orthorhombic DyNiC2 (space group Amm2) by DFT (PBE) → enthalpy of formation -0.34 eV per atom
orthorhombic ordered Rb0.5Na0.5MgF3 (space group Pmc21) by r2SCAN meta-GGA → enthalpy of formation -3.50 eV per atom
CsHICl (space group Pbcm) by DD-r2SCANH with spin-orbit coupling → calculated band-gap energy 6.32 eV
tetragonal NbRu by r2SCAN meta-GGA → magnetization M 0.00 μB per atom
MgCoH3 (space group Pm-3m), transition: Néel by PBE+U linear response, mean field → mean-field T_N from linear-response exchange constants 1077 K
MgZnSSe (space group Pmm2), +2.4% biaxial strain in the (010) plane by HSE06@PBE → calculated direct band gap 2.854 eV
WMoNi2P4 (space group P-6m2) by r2SCAN meta-GGA → calculated density 8.07 g/cc, ΔE vs. competing phases 0 meV/atom, atomization energy per atom 5.12 eV per atom, N(EF) 0.25 per eV per atom
cooperite (PtS) by PBE0@PBE → calculated direct band gap 2.269 eV [observed: band gap 0.64 eV (thermal gap)]
triclinic Li6Co3I14 (space group P-1) by r2SCAN+rVV10 → max. atomic moment 2.52 μ_B, Js 0.05 T, energy of the lowest non-ferromagnetic order relative to the ferromagnetic state 3 meV per magnetic atom
tetragonal Sb16O23 (space group P-421m) by r2SCAN meta-GGA → magnetization M 0.00 μB per atom
tetragonal SrIr2Ge2 (space group I4/mmm) by r2SCAN meta-GGA → enthalpy of formation -0.72 eV per atom
Cs2KYCl6 (space group Fm-3m) by HSE06 hybrid DFT → calculated direct band gap 6.62 eV